First-principles data

PrCl2F [P63/mmc] was studied in r2SCAN, where its average ion-clamped dielectric constant equals 3.10, its ⟨ε_static⟩ equals 7.2, its average polar phonon energy equals 35 meV and its mean phonon energy equals 24 meV. MgHgSeS [R3m] was studied in r2SCAN, where its average ion-clamped dielectric constant equals 6.60, its ⟨ε_static⟩ equals 12.3, its average polar phonon energy equals 23 meV and its mean phonon energy equals 21 meV. Within r2SCAN, K₃HSe₂O₈ [No. 15] is found to have an average ion-clamped dielectric constant of 2.43. chalcopyrite CuAlTe₂ was studied in r2SCAN+rVV10 and r2SCAN, where its average ion-clamped dielectric constant equals 8.59. Within r2SCAN+rVV10 and r2SCAN, In₂Se₃ [No. 44] is found to have an average ion-clamped dielectric constant of 7.04. When In2Se3 (phase not stated) is measured, the electronic permittivity is 9.53. α-BaZn₂As₂ was studied in r2SCAN, where its average ion-clamped dielectric constant equals 12.49. BaSe₂ [No. 15] was studied in r2SCAN, where its average ion-clamped dielectric constant equals 6.60, its ⟨ε_static⟩ equals 10.8, its average polar phonon energy equals 16 meV and its mean phonon energy equals 13 meV.